| Compound | Symmetry | Functional | Result |
|---|---|---|---|
| CuZn2InSe4 | I-42m | a thermal average over PBEsol's bands (fitted to HSE06's) | electron conductivity mass m*c from the HSE06 band structure 0.125 m_0 |
| rhombohedral ordered In1.5Al0.5O3 | R-3, rhombohedral | a thermal average over PBEsol's bands (fitted to HSE06's) | electron conductivity mass m*c from the HSE06 band structure 0.266 m_0; conductivity effective mass of holes from the HSE06 band structure 3.907 m_0 |